Q: What does r²SCAN give for BaLaMn2O6 (space group P4/mmm)?
A: The E_above_hull is 3 meV per atom, the atomisation energy per atom is 5.76 eV atom⁻¹, the density of states at the Fermi level is 0.10 per eV per atom, the unrenormalized Sommerfeld coefficient γ0 is 2.4 mJ/(mol K²) and the density is 6.74 g/cm3.

Task: estimate the r²SCAN result for triclinic Ca2O10Si2SnTi (space group P-1).
Answer: 50 K vibrational entropy 14 J/(mol K), 100 K vibrational entropy 59 J/(mol K), 200 K vibrational entropy 168 J/(mol K), 298 K vibrational entropy 267 J/(mol K), 600 K vibrational entropy 493 J/(mol K) and 1000 K vibrational entropy 683 J/(mol K)

Task: estimate the r2SCAN+rVV10 result for monoclinic Ca2Ni (space group C2/m).
Answer: E_above_hull 52 meV per atom, atomisation energy per atom 3.13 eV atom⁻¹, density of states at the Fermi level 0.58 per eV per atom, unrenormalized Sommerfeld coefficient γ0 4.08 mJ/(mol K²) and density 2.81 g/cm3

Q: What does r2SCAN, harmonic, at constant volume give for monoclinic ordered TiGe0.75Si0.25 (space group P2_1/m)?
A: The harmonic vibrational heat capacity at 298 K calculated with r2SCAN is 44.6 J/(mol K).